Simulation summary

## ordered Ge0.625Si0.375 (space group Pmm2)
PBEsol results
cell volume V: 172.9 Å³
number of atoms in the cell: 8